Simulation summary

At the r2SCAN+rVV10 with HSE06 band edges level, Fd-3m Ge(110) on R-3c AlF<sub>3</sub>(10-14) shows a VBM of the film relative to the substrate of 7.66 eV and a CBM of the film relative to the substrate of -2.41 eV.
According to r2SCAN+rVV10 with HSE06 band edges, P-3m1 SrMg<sub>2</sub>N<sub>2</sub>(10-11) on P6<sub>3</sub>mc CdSe(11-20) has a VBM of the film relative to the substrate of 0.40 eV and a CBM of the film relative to the substrate of 1.88 eV.
At the r2SCAN+rVV10 with HSE06 band edges level, Pmn21 AgCu2PS4(110) on 4H SiC(10-10) shows a VBM of the film relative to the substrate of 0.323 eV and a CBM of the film relative to the substrate of -0.324 eV.
At the r2SCAN+rVV10 with HSE06 band edges level, I-42d CdSiAs2(110) on F-43m InSb(110) shows a VBM of the film relative to the substrate of -0.34 eV and a CBM of the film relative to the substrate of 1.02 eV.